DFT results

CsGeICl2 in Cm | r²SCAN+rVV10 shifted to the HSE06 gap | computed optical absorption onset relative to E_g 0.01 eV | energy at which direct absorption first reaches 10 per micrometre 1.96 eV | maximum theoretical PV efficiency for a 0.5-micrometer-thick absorber (direct absorption only) 32.5 %
tetragonal IrNi6Au in P4/mmm | PBEsol+DMFT | long-time d-shell moment in the paramagnet (maximum over sites) 0.371 μ_B | maximum equal-time d-shell moment 1.058 μ_B | quasiparticle mass enhancement 1/Z 1.855
rhombohedral Y3C in R-3m | r2SCAN | shear modulus 28.2 GPa | Young modulus 71.8 GPa | Poisson's ratio 0.27 | density 4.44 g/cm^3 | bulk modulus of elasticity 51.6 GPa | universal elastic anisotropy index 2.7
SrMgAg5 in I-4m2, +0.75% uniaxial strain along [001] | HSE06 | D(E) averaged from about 0.2 eV below to about 0.2 eV above E_F 0.369 states/eV per atom | total energy per atom referenced to zero strain 0.318 meV per atom | σ (uniaxial, tension positive) 0.560 GPa
triclinic Cu2Fe5(PO4)6 in P-1 | r²SCAN+U | avg. Bader vol. (Cu) 10.4 Å3 | avg. Bader vol. (Fe) 8.1 Å3 | avg. Bader vol. (P) 2.8 Å3 | avg. Bader vol. (O) 13.7 Å3
rhombohedral Ba3Sr3NbO8 in R-3m | r2SCAN | mean onsite force constant of the barium atoms 84 N/m | mean onsite force constant of the strontium atoms 98 N/m | mean onsite force constant of the niobium atoms 348 N/m | mean onsite force constant of the oxygen atoms 105 N/m
cubic Sr3InO in Pm-3m | AM05 | D(E) averaged from about 0.2 eV below to about 0.2 eV above E_F 0.955 states/eV per atom | isotropic shear modulus μ (Hill approximation) 16.35 GPa | polycrystalline Young's modulus (Hill) 43.24 GPa | elastic constant C11 47.32 GPa | elastic constant C12 37.18 GPa | elastic constant C44 33.87 GPa
PdCoO2 delafossite, +1.6% biaxial strain in the (10-10) plane | PBEsol | lowest optical phonon frequency at Γ (imaginary shown as negative) 157.0 cm⁻¹
monoclinic Au5Bi2 in C2/m | r2SCAN | density of states at the Fermi level with spin-orbit coupling 0.38 per eV per atom
tetragonal HfNi7As2 in I4/mmm | r2SCAN | density of states at the Fermi level 0.38 per eV per atom
tetragonal Al2GeS in I-42d | AMSET without the carriers' screening of phonons (r²SCAN's bands fitted to HSE06's, with spin-orbit coupling) | ratio of POP to total scattering rate for electrons in the pristine crystal at T = 600 K 96 % | best-to-worst-axis S²σ ratio at 600 K from AMSET, at the electron concentration that maximizes the best-axis S²σ 1.2 | n-type PF_max at 600 K (AMSET, best axis) 19.8 μW/(cm K²) | AMSET n-type conductivity at 600 K for n = 10¹⁹ cm⁻³ 87 S/cm | electron drift mobility μ computed using AMSET at a carrier density of 10¹⁹ cm⁻³ and 600 K 54 cm2/V·s
orthorhombic MgGa14Sn in Amm2, tin-119 Mössbauer spectra | r2SCAN | isomer shift (IS) at the Sn site relative to CaSnO3 or SnO2 2.27 mm/s | Mössbauer quadrupole splitting of tin 0.23 mm/s | V_zz at the Sn nucleus -2.78 ×10²¹ V/m² | EFG asymmetry (Sn) 0.03
tetragonal TiNbC2 in P4/mmm | r2SCAN | a-axis plasma energy 6.0 eV | Drude plasma energy ħω_p in the c direction 6.2 eV
pyrite-type RuS2 in Pa-3 | SCAN | formation energy from the elements -0.70 eV/atom; vs experimental value: formation enthalpy -197 kJ/mol (single crystal)
trigonal NbW3TiC5 in P3m1 | PET-OMat-S (machine-learned potential) | elastic constant C44 112.5 GPa | Voigt-Reuss-Hill Poisson ratio ν_VRH 0.274 | speed of sound (longitudinal, polycrystalline) 6.821 km/s | isotropic aggregate V_S 3.808 km/s | Debye temperature from elastic wave velocities 571.0 K
orthorhombic Nb2ON2F in Cmmm | PBEsol | incompressibility 255 GPa